Computed values

BaZnSn2F8 (#2), holes by r2SCAN with spin–orbit coupling → thermoelectric power at 600 K and a carrier density of 1e+18 cm⁻³ 724 μV K⁻¹, thermoelectric power at 600 K and a carrier density of 1e+19 cm⁻³ 526 μV K⁻¹, thermoelectric power at 600 K and a carrier density of 1e+20 cm⁻³ 328 μV K⁻¹, thermoelectric power at 600 K and a carrier density of 1e+21 cm⁻³ 134 μV K⁻¹
tantalum phosphide (#109), electrons by r2SCAN with spin–orbit coupling (remark: The undoped crystal's own electrons and holes change the coefficient by 10 μV/K or more up to 10²⁰ per cm³ at 300 K, up to 10²⁰ at 600 K and up to 10²¹ at 900 K, and the second set's often at heavier doping and lower temperature too. Those values hang on the overlap, and on giving electrons and holes the same relaxation time. r2SCAN can close a real gap. HSE06 gives these bands no gap) → thermoelectric power at 600 K and a carrier density of 1e+18 cm⁻³ -20 μV K⁻¹, thermoelectric power at 600 K and a carrier density of 1e+19 cm⁻³ -25 μV K⁻¹, thermoelectric power at 600 K and a carrier density of 1e+20 cm⁻³ -65 μV K⁻¹, thermoelectric power at 600 K and a carrier density of 1e+21 cm⁻³ -96 μV K⁻¹
alpha-zinc pyrovanadate, electrons by r2SCAN with spin–orbit coupling → thermoelectric power at 600 K and a carrier density of 1e+18 cm⁻³ -753 μV K⁻¹, thermoelectric power at 600 K and a carrier density of 1e+19 cm⁻³ -554 μV K⁻¹, thermoelectric power at 600 K and a carrier density of 1e+20 cm⁻³ -356 μV K⁻¹, thermoelectric power at 600 K and a carrier density of 1e+21 cm⁻³ -156 μV K⁻¹
indium monosulfide (#58), holes by HSE06 with spin–orbit coupling → thermoelectric power at 600 K and a carrier density of 1e+18 cm⁻³ 587 μV K⁻¹, thermoelectric power at 600 K and a carrier density of 1e+19 cm⁻³ 390 μV K⁻¹, thermoelectric power at 600 K and a carrier density of 1e+20 cm⁻³ 203 μV K⁻¹, thermoelectric power at 600 K and a carrier density of 1e+21 cm⁻³ 76 μV K⁻¹
Cs2U2O7 (C2/m), holes by HSE06 with spin–orbit coupling → thermoelectric power at 600 K and a carrier density of 1e+18 cm⁻³ 680 μV K⁻¹, thermoelectric power at 600 K and a carrier density of 1e+19 cm⁻³ 482 μV K⁻¹, thermoelectric power at 600 K and a carrier density of 1e+20 cm⁻³ 284 μV K⁻¹, thermoelectric power at 600 K and a carrier density of 1e+21 cm⁻³ 96 μV K⁻¹
NaClO4·2H2O (#2), electrons by HSE06 with spin–orbit coupling → thermoelectric power at 600 K and a carrier density of 1e+18 cm⁻³ -511 μV K⁻¹, thermoelectric power at 600 K and a carrier density of 1e+19 cm⁻³ -315 μV K⁻¹, thermoelectric power at 600 K and a carrier density of 1e+20 cm⁻³ -137 μV K⁻¹
delafossite copper scandium oxide (#166), holes by HSE06 with spin–orbit coupling → thermoelectric power at 600 K and a carrier density of 1e+18 cm⁻³ 846 μV K⁻¹, thermoelectric power at 600 K and a carrier density of 1e+19 cm⁻³ 648 μV K⁻¹, thermoelectric power at 600 K and a carrier density of 1e+20 cm⁻³ 449 μV K⁻¹, thermoelectric power at 600 K and a carrier density of 1e+21 cm⁻³ 249 μV K⁻¹
ScAs3O9 (#9), holes by r2SCAN with spin–orbit coupling (remark: The holes are so heavy that they may hop rather than move in bands, which the calculation assumes) → thermoelectric power at 600 K and a carrier density of 1e+18 cm⁻³ 768 μV K⁻¹, thermoelectric power at 600 K and a carrier density of 1e+19 cm⁻³ 570 μV K⁻¹, thermoelectric power at 600 K and a carrier density of 1e+20 cm⁻³ 371 μV K⁻¹, thermoelectric power at 600 K and a carrier density of 1e+21 cm⁻³ 168 μV K⁻¹